compound; space group; method; remark; result
C15 HfNi2; Fd-3m, #227; MACE-MPA-0 (machine-learned potential); -; "unit cell volume 333.3 Å³; number of formula units Z 8; volume per atom 13.89 Å³"
tetragonal MnFeCo2Pt2Ni2; P4/mmm, #123; PET-OMat-S (machine-learned potential); -; "unit cell volume 199.9 Å³; number of formula units Z 2"
triclinic Co3Ge2Si; P1, #1; r²SCAN; -; "unit cell volume 276.0 Å³; number of formula units Z 4; volume per atom 11.50 Å³"
orthorhombic Bi2TiFeO6; Amm2, #38; PBE; doubtful: it relaxed to a cell whose proportions differ from the given one's by over 8%; unit cell volume (20 atoms) 313.0 Å³
monoclinic Zn4S3Se; Pm, #6; PBEsol; -; "unit cell volume 160.0 Å³; number of formula units Z 1"
orthorhombic palladium(II) iodate; Pbca, #61; r2SCAN+rVV10; -; "unit cell volume 518.4 Å³; number of atoms in the cell 36"
tetragonal AgNi; P4/mmm, #123; SevenNet-l3i5 (machine-learned potential); -; unit cell volume (Z = 1) 29.00 Å³
monoclinic zinc metasilicate; C2/m, #12; MACE-MPA-0 (machine-learned potential); -; unit cell volume (Z = 4) 197.8 Å³
cubic strontium copper tungstate; Fm-3m, #225; LDA; -; unit cell volume (40 atoms) 477.3 Å³
tetragonal KBaOH; P4/nmm, #129; PBEsol; -; unit cell volume (8 atoms) 171.5 Å³
MgCd2Sc6Al3; C2/m; r²SCAN; -; unit cell volume (24 atoms) 496.6 Å³
monoclinic Fe2Se3O12; P2_1/c, #14; LDA+U; not the ground state; "unit cell volume 869.0 Å³; number of atoms in the cell 68; volume per atom 12.78 Å³"
orthorhombic dicopper sulfide; Cmcm, #63; PBEsol; -; unit cell volume (12 atoms) 186.7 Å³
cubic MgLaScIn; F-43m, #216; HSE06; -; "unit cell volume 424.4 Å³; number of formula units Z 4"
rhombohedral TaZrCN; R3m, #160; PET-OMAD-S (machine-learned potential); -; "unit cell volume (hexagonal axes) 137.0 Å³; number of formula units Z 3; volume per atom 11.42 Å³"
orthorhombic Pb3Zn2S2Te3; Imm2, #44; PET-MAD-S 1.6 (machine-learned potential); -; "unit cell volume 679.9 Å³; number of formula units Z 2; volume per atom 34.00 Å³"